First-principles data

- YPd3 on 3C-SiC(001): r2SCAN with HSE06 band edges (remark: this method failed its lab check) E_c − E_F at the interface 0.81 eV, E_F − E_v at the interface 1.41 eV
- lanthanum silver silicide (La3Ag4Si2) (space group C2/m): r2SCAN B_0 73 GPa